r²SCAN with HSE06 band edges predicts that Nb3Pb/H-terminated diamond(110) (remark: this method failed its lab check) has an electron barrier of 4.90 eV and a hole barrier of 0.40 eV.

r²SCAN+rVV10 predicts that Y6MnTe2 (P-62m) has a shear modulus of 34.0 GPa, a Young's modulus of 85.2 GPa, a Poisson ratio of 0.25, a density of 5.66 g/cm³, a hydrostatic bulk modulus of 56.6 GPa and a universal anisotropy index of 0.38.

SevenNet-0 (machine-learned potential) gives BaInGeH (P3m1) an energy of formation of -0.46 eV/atom.

DFT (r2SCAN) gives CuHoSb2 (P4/nmm, No. 129) a states at the Fermi level per eV per atom of its element (Ho 5d) of 0.24, a states at the Fermi level per eV per atom of its element (Cu 3d) of 0.095, a states at the Fermi level per eV per atom of its element (Sb 5s) of 0.029 and a states at the Fermi level per eV per atom of its element (Sb 5p) of 0.36.

DFT (r2SCAN) predicts that B2AsP (P-4m2, No. 115) has a strongest Raman line of 761 cm-1, a strongest Raman line percent of area of 52, a strongest Raman line efficiency of 2300 ×10⁻⁹ per cm per sr, a total Raman efficiency of 4300 ×10⁻⁹ per cm per sr and a mean electronic permittivity of 9.08.

DFT (r2SCAN) predicts that Ca5MgS6 (C2/m) (at 600 K) has a frequency below which heat is carried (50%) of 82 cm-1 and a frequency below which heat is carried (90%) of 210 cm-1.

r²SCAN+rVV10 predicts that Sr7Ge2Te3 (C2/m, No. 12) has an energy of formation of -1.23 eV/atom.

SevenNet-l3i5 (machine-learned potential) gives Pt3Rh (Pm-3m, No. 221) an energy of formation of -0.03 eV/atom.

DFT-PBEsol gives CuMgO2 (Cmme, No. 67) (+1.5% uniaxial strain along [010]) a lowest optical phonon at the zone centre (negative if imaginary) of 122.2 cm⁻¹.

r²SCAN+rVV10 predicts that a monoclinic Pd5B2(100)/hexagonal SrAg5(11-21) stack has a work of separation of 2.56 J/m², a shortest distance across of 2.71 Å and a contact potential of 0.773 eV.

DFT (r2SCAN) predicts that Ti2CaO5 (Pmmn, No. 59) has a lattice thermal conductivity in its best direction at 300 K by the Boltzmann equation in r2SCAN of 8.70 W/(m K).

r²SCAN+rVV10 shifted to the HSE06 gap predicts that UIn2Br4F2 (C2/m, No. 12) has a refractive index at 589 nm (at 40° from c) of 1.94, a refractive index at 589 nm (along b) of 2.07 and a refractive index at 589 nm (at 33° from a) of 2.09.